TaW2S6 [Cm, #8], point defect P_S (site 1 of 6), 1 of 30 replaced | HSE06+D3(BJ) (remark: doubtful: the average over energy may be far from the value at the Fermi level itself, and can even change the other way) | density of states within about 0.4 eV of the Fermi energy 0.223 states/eV per atom